Simulation summary

W$_{4}$LuNa$_{5}$O$_{16}$ in I4$_{1}$/a by r2SCAN => Lu 5d orbital occupancy per atom 1.1, centroid of the occupied Lu 5d PDOS (E$_{VBM}$ = 0) -2.98 eV, Lu 4f orbital occupancy per atom 14, centroid of the occupied Lu 4f PDOS (E$_{VBM}$ = 0) -1.51 eV, W 5d orbital occupancy per atom 3.2, centroid of the occupied W 5d PDOS (E$_{VBM}$ = 0) -3.56 eV
C$_{24}$H$_{16}$Au$_{2}$N$_{8}$Pt in P$\bar{1}$ by r2SCAN+rVV10 => Pt 5d orbital occupancy per atom 8.4, centroid of the occupied Pt 5d PDOS (E$_{VBM}$ = 0) -2.47 eV, Au 5d orbital occupancy per atom 9.5, centroid of the occupied Au 5d PDOS (E$_{VBM}$ = 0) -2.68 eV, C 2p orbital occupancy per atom 2.7, centroid of the occupied C 2p PDOS (E$_{VBM}$ = 0) -4.98 eV
Ca2LaNi4In2 in C2/m by r2SCAN => In 5s orbital occupancy per atom 1.4, DOS-weighted average of E − E$_{F}$ over occupied In 5s states -6.10 eV, In 5p orbital occupancy per atom 2.7, DOS-weighted average of E − E$_{F}$ over occupied In 5p states -2.41 eV
CoNdSi in P4/nmm by r2SCAN => Nd 5d orbital occupancy per atom 2.4, DOS-weighted average of E − E$_{F}$ over occupied Nd 5d states -2.07 eV, Co 3d orbital occupancy per atom 7.9, DOS-weighted average of E − E$_{F}$ over occupied Co 3d states -2.09 eV, Si 3p orbital occupancy per atom 3.0, DOS-weighted average of E − E$_{F}$ over occupied Si 3p states -3.05 eV
MgBrCl in P2$_{1}$/m by r2SCAN+rVV10 => Br 4p orbital occupancy per atom 5.7, centroid of the occupied Br 4p PDOS (E$_{VBM}$ = 0) -1.34 eV, Cl 3p orbital occupancy per atom 5.7, centroid of the occupied Cl 3p PDOS (E$_{VBM}$ = 0) -2.18 eV
Co$_{20}$Mn$_{3}$B$_{6}$ in Fm$\bar{3}$m by r2SCAN => Mn 3d orbital occupancy per atom 5.7, DOS-weighted average of E − E$_{F}$ over occupied Mn 3d states -2.26 eV, Co 3d orbital occupancy per atom 7.8, DOS-weighted average of E − E$_{F}$ over occupied Co 3d states -2.50 eV, B 2p orbital occupancy per atom 2.9, DOS-weighted average of E − E$_{F}$ over occupied B 2p states -4.70 eV
Ag5ZnAl2 in Pbam by r2SCAN => Ag 4d orbital occupancy per atom 9.8, DOS-weighted average of E − E$_{F}$ over occupied Ag 4d states -5.57 eV, Zn 3d orbital occupancy per atom 10, DOS-weighted average of E − E$_{F}$ over occupied Zn 3d states -7.98 eV, Al 3p orbital occupancy per atom 2.7, DOS-weighted average of E − E$_{F}$ over occupied Al 3p states -3.64 eV
LaGeS$_{3}$ in P2$_{1}$/c by r2SCAN => La 5d orbital occupancy per atom 1.6, La 4f orbital occupancy per atom 0.2, centroid of the occupied La 4f PDOS (E$_{VBM}$ = 0) -1.67 eV, Ge 4s orbital occupancy per atom 1.2, centroid of the occupied Ge 4s PDOS (E$_{VBM}$ = 0) -9.69 eV, Ge 4p orbital occupancy per atom 2.3
TaRb$_{2}$I$_{2}$Br$_{4}$ in Fmmm by r2SCAN+rVV10 => Rb 4p orbital occupancy per atom 6.0, centroid of the occupied Rb 4p PDOS (E$_{VBM}$ = 0) -11.42 eV, Ta 5d orbital occupancy per atom 3.6, I 5p orbital occupancy per atom 5.4, centroid of the occupied I 5p PDOS (E$_{VBM}$ = 0) -2.81 eV, Br 4p orbital occupancy per atom 5.4
Ga$_{8}$InMg$_{3}$ in P3m1 by r2SCAN => Ga 4p orbital occupancy per atom 2.3, DOS-weighted average of E − E$_{F}$ over occupied Ga 4p states -4.06 eV
GaCu$_{2}$Mg$_{3}$Ca$_{2}$ in Cm by r2SCAN => Cu 3d orbital occupancy per atom 9.8, DOS-weighted average of E − E$_{F}$ over occupied Cu 3d states -3.15 eV, Ga 4s orbital occupancy per atom 1.7, DOS-weighted average of E − E$_{F}$ over occupied Ga 4s states -5.96 eV, Ga 4p orbital occupancy per atom 3.5, DOS-weighted average of E − E$_{F}$ over occupied Ga 4p states -1.75 eV
La3Ge5 in Fdd2 by r2SCAN => La 5d orbital occupancy per atom 2.1, DOS-weighted average of E − E$_{F}$ over occupied La 5d states -2.38 eV, La 4f orbital occupancy per atom 0.2, DOS-weighted average of E − E$_{F}$ over occupied La 4f states -1.71 eV, Ge 4s orbital occupancy per atom 1.3, DOS-weighted average of E − E$_{F}$ over occupied Ge 4s states -8.55 eV
C$_{17}$H$_{11}$LaO$_{11}$ in P$\bar{1}$ by r2SCAN+rVV10 => La 5d orbital occupancy per atom 1.1, centroid of the occupied La 5d PDOS (E$_{VBM}$ = 0) -4.09 eV, La 4f orbital occupancy per atom 0.2, centroid of the occupied La 4f PDOS (E$_{VBM}$ = 0) -2.71 eV, H 1s orbital occupancy per atom 0.6, centroid of the occupied H 1s PDOS (E$_{VBM}$ = 0) -5.99 eV
Fe$_{12}$CrGe$_{3}$ in Pm$\bar{3}$m by r2SCAN => Ge 4p orbital occupancy per atom 3.4, DOS-weighted average of E − E$_{F}$ over occupied Ge 4p states -4.67 eV
BiYb$_{2}$K$_{2}$P in P4mm by r2SCAN+rVV10 => K 3p orbital occupancy per atom 6.0, centroid of the occupied K 3p PDOS (E$_{VBM}$ = 0) -15.95 eV, Yb 5d orbital occupancy per atom 1.6, Yb 4f orbital occupancy per atom 13.8, centroid of the occupied Yb 4f PDOS (E$_{VBM}$ = 0) -0.08 eV, Bi 6s orbital occupancy per atom 1.6
CrErO$_{4}$ in I4$_{1}$22 by r2SCAN+U => Er 5d orbital occupancy per atom 1.1, centroid of the occupied Er 5d PDOS (E$_{VBM}$ = 0) -4.70 eV, Cr 3d orbital occupancy per atom 3.9, centroid of the occupied Cr 3d PDOS (E$_{VBM}$ = 0) -4.98 eV, O 2p orbital occupancy per atom 4.8, centroid of the occupied O 2p PDOS (E$_{VBM}$ = 0) -4.09 eV
PtPd$_{3}$Sb$_{2}$ in Cmc2$_{1}$ by r2SCAN => Sb 5p orbital occupancy per atom 3.3, DOS-weighted average of E − E$_{F}$ over occupied Sb 5p states -4.50 eV
AcSbO$_{2}$Se in Cmcm by r2SCAN => Sb 5p orbital occupancy per atom 1.5, centroid of the occupied Sb 5p PDOS (E$_{VBM}$ = 0) -4.14 eV, O 2p orbital occupancy per atom 4.9, centroid of the occupied O 2p PDOS (E$_{VBM}$ = 0) -3.70 eV, Se 4p orbital occupancy per atom 4.6, centroid of the occupied Se 4p PDOS (E$_{VBM}$ = 0) -0.90 eV
HfV3Ga2N2 in P3m1 by r2SCAN => Hf 5d orbital occupancy per atom 2.8, DOS-weighted average of E − E$_{F}$ over occupied Hf 5d states -3.21 eV, V 3d orbital occupancy per atom 3.7, DOS-weighted average of E − E$_{F}$ over occupied V 3d states -2.43 eV, Ga 4s orbital occupancy per atom 1.2, DOS-weighted average of E − E$_{F}$ over occupied Ga 4s states -6.56 eV
PdTe$_{2}$Se in P$\bar{1}$ by r2SCAN+rVV10 => Pd 4d orbital occupancy per atom 9.2, DOS-weighted average of E − E$_{F}$ over occupied Pd 4d states -3.68 eV, Te 5s orbital occupancy per atom 1.9, DOS-weighted average of E − E$_{F}$ over occupied Te 5s states -11.46 eV, Te 5p orbital occupancy per atom 4.0, DOS-weighted average of E − E$_{F}$ over occupied Te 5p states -3.23 eV
TlLiBr$_{4}$ in I$\bar{4}$ by r2SCAN+rVV10 => Tl 6s orbital occupancy per atom 1.1, centroid of the occupied Tl 6s PDOS (E$_{VBM}$ = 0) -5.65 eV, Tl 6p orbital occupancy per atom 1.4, Br 4p orbital occupancy per atom 5.4, centroid of the occupied Br 4p PDOS (E$_{VBM}$ = 0) -1.18 eV
BaIr2Ga2 in Fddd by r2SCAN => Ba 5p orbital occupancy per atom 5.9, DOS-weighted average of E − E$_{F}$ over occupied Ba 5p states -13.24 eV, Ir 5d orbital occupancy per atom 8.2, DOS-weighted average of E − E$_{F}$ over occupied Ir 5d states -2.34 eV, Ga 4s orbital occupancy per atom 1.3, DOS-weighted average of E − E$_{F}$ over occupied Ga 4s states -6.70 eV
Zn$_{4}$Cu$_{2}$Sr$_{9}$O$_{14}$ in C2/m by r2SCAN => Cu 3d orbital occupancy per atom 9.5, centroid of the occupied Cu 3d PDOS (E$_{VBM}$ = 0) -1.38 eV, Zn 3d orbital occupancy per atom 9.9, centroid of the occupied Zn 3d PDOS (E$_{VBM}$ = 0) -5.23 eV, O 2p orbital occupancy per atom 5.4, centroid of the occupied O 2p PDOS (E$_{VBM}$ = 0) -2.20 eV
Ag$_{2}$Ca in Imma by r2SCAN => Ag 4d orbital occupancy per atom 9.9, DOS-weighted average of E − E$_{F}$ over occupied Ag 4d states -4.99 eV